Computed values

Formula & Symmetry & Theory & Bulk modulus [GPa] \\
\hline
Ag2Zn3Al7 & P2/m, No. 10 & r²SCAN & 80 \\